Calculated properties

NiMn4O8 (C2/m) by r2SCAN+U -> ΔE_hull 61 meV atom⁻¹, mass density 4.63 g cm⁻³
cubic Dy2O3, Dy_i center by r2SCAN with HSE06 band edges -> zero-phonon transition energy for hole capture by the q = +2 defect 3.91 eV, d_FC (hole capture, initial charge state +2) 0.89 eV, average phonon energy for hole capture in charge state +2 50 meV, lower limit of the Huang-Rhys parameter for hole capture at q = +2 18.0, classical NMP hole-capture barrier (initial charge state +2) 2.55 eV, peak photon energy emitted if hole capture by the +2 charge state is radiative 3.02 eV
AlW2C (P63/mmc) by r²SCAN -> compression modulus 219 GPa
HgCu2O4 (I41/a) by r2SCAN+U+rVV10 -> formation energy -0.6 eV per atom